Computed values

* Hf4GeAs3 (space group P-3m1): r2SCAN meta-GGA As 4s orbital occupancy per atom 1.5, centre of gravity of the occupied As 4s states with respect to the Fermi energy -11.89 eV, As 4p orbital occupancy per atom 3.8, centre of gravity of the occupied As 4p states with respect to the Fermi energy -3.92 eV
* pyrochlore Hg₂O₇Ru₂: r2SCAN meta-GGA Hg 5d orbital occupancy per atom 9.8, DOS-weighted average of E − E_VBM over occupied Hg 5d states -5.51 eV, Ru 4d orbital occupancy per atom 5.6, DOS-weighted average of E − E_VBM over occupied Ru 4d states -4.38 eV, O 2p orbital occupancy per atom 4.9, DOS-weighted average of E − E_VBM over occupied O 2p states -3.69 eV
* Ag₂GeSbSe₄ (space group Pmn2₁): r2SCAN+rVV10 Ag 4d orbital occupancy per atom 9.8, centre of gravity of the occupied Ag 4d states with respect to the Fermi energy -3.84 eV, Ge 4s orbital occupancy per atom 1.8, centre of gravity of the occupied Ge 4s states with respect to the Fermi energy -7.38 eV, Ge 4p orbital occupancy per atom 2.0, Sb 5s orbital occupancy per atom 1.8
* CuO₈W₂Y (space group P-1): r2SCAN meta-GGA O 2p orbital occupancy per atom 4.9, DOS-weighted average of E − E_VBM over occupied O 2p states -4.88 eV
* Hf2Ta3Ru (space group P63/mmc): r2SCAN meta-GGA Hf 5d orbital occupancy per atom 2.9, centre of gravity of the occupied Hf 5d states with respect to the Fermi energy -1.51 eV, Ta 5d orbital occupancy per atom 4.0, centre of gravity of the occupied Ta 5d states with respect to the Fermi energy -1.94 eV, Ru 4d orbital occupancy per atom 7.3, centre of gravity of the occupied Ru 4d states with respect to the Fermi energy -2.88 eV
* C16H20CoN14S2 (space group P-1): r2SCAN+rVV10 H 1s orbital occupancy per atom 0.6, DOS-weighted average of E − E_VBM over occupied H 1s states -6.87 eV, S 3p orbital occupancy per atom 4.4, DOS-weighted average of E − E_VBM over occupied S 3p states -2.41 eV
* ZnCr2VO6 (space group P1): r2SCAN+U O 2p orbital occupancy per atom 5.0, DOS-weighted average of E − E_VBM over occupied O 2p states -4.23 eV
* C₇H₃Li₂NO₄ (space group C2/c): r2SCAN+rVV10 H 1s orbital occupancy per atom 0.7, DOS-weighted average of E − E_VBM over occupied H 1s states -5.70 eV
* C₅H₉DyN₂O₈ (space group C222₁): r2SCAN+rVV10 N 2p orbital occupancy per atom 4.1, DOS-weighted average of E − E_VBM over occupied N 2p states -5.20 eV, H 1s orbital occupancy per atom 0.7, DOS-weighted average of E − E_VBM over occupied H 1s states -5.91 eV, Dy 5d orbital occupancy per atom 1.2, DOS-weighted average of E − E_VBM over occupied Dy 5d states -3.91 eV
* La₃O₂₄Y₁₃ (space group P1): r2SCAN meta-GGA O 2p orbital occupancy per atom 4.9, DOS-weighted average of E − E_VBM over occupied O 2p states -1.32 eV
* CsS₄SiTm (space group P2₁2₁2₁): r2SCAN+rVV10 Cs 5p orbital occupancy per atom 6.0, DOS-weighted average of E − E_VBM over occupied Cs 5p states -7.38 eV, Tm 5d orbital occupancy per atom 1.7, Si 3p orbital occupancy per atom 2.2, S 3p orbital occupancy per atom 4.8, DOS-weighted average of E − E_VBM over occupied S 3p states -1.84 eV
* TiVW (space group Imma): r2SCAN meta-GGA Ti 3d orbital occupancy per atom 2.8, centre of gravity of the occupied Ti 3d states with respect to the Fermi energy -0.93 eV, V 3d orbital occupancy per atom 4.0, centre of gravity of the occupied V 3d states with respect to the Fermi energy -1.24 eV, W 5d orbital occupancy per atom 5.2, centre of gravity of the occupied W 5d states with respect to the Fermi energy -1.98 eV
* N₆Rb₅Re₂ (space group C2/c): r2SCAN meta-GGA Rb 4p orbital occupancy per atom 6.0, DOS-weighted average of E − E_VBM over occupied Rb 4p states -11.17 eV, Re 5d orbital occupancy per atom 4.5, DOS-weighted average of E − E_VBM over occupied Re 5d states -4.10 eV, N 2p orbital occupancy per atom 4.2, DOS-weighted average of E − E_VBM over occupied N 2p states -2.38 eV
* Y3Pt2Ge4 (space group C2/m): r2SCAN meta-GGA Ge 4p orbital occupancy per atom 3.0, centre of gravity of the occupied Ge 4p states with respect to the Fermi energy -3.24 eV
* Fe₂RuTa₃ (space group P4/mmm): r2SCAN meta-GGA Ta 5d orbital occupancy per atom 4.0, centre of gravity of the occupied Ta 5d states with respect to the Fermi energy -3.02 eV, Fe 3d orbital occupancy per atom 6.8, centre of gravity of the occupied Fe 3d states with respect to the Fermi energy -2.30 eV, Ru 4d orbital occupancy per atom 7.3, centre of gravity of the occupied Ru 4d states with respect to the Fermi energy -3.52 eV
* ClH₂O₂Pu (space group P2₁/m): r2SCAN+U Pu 6d orbital occupancy per atom 1.2, DOS-weighted average of E − E_VBM over occupied Pu 6d states -4.81 eV, Pu 5f orbital occupancy per atom 5.2, DOS-weighted average of E − E_VBM over occupied Pu 5f states -0.68 eV, O 2p orbital occupancy per atom 4.9, DOS-weighted average of E − E_VBM over occupied O 2p states -4.76 eV